Simulation summary

r²SCAN gives monoclinic BaCu(TeO3)2 in C2/c a size of the spin moment per copper atom with spin-orbit interaction included of 0.65 μ_B.
r2SCAN+rVV10 predicts that trigonal MnTi2Se6 in P-31m has an E_form of -1.1 eV atom⁻¹.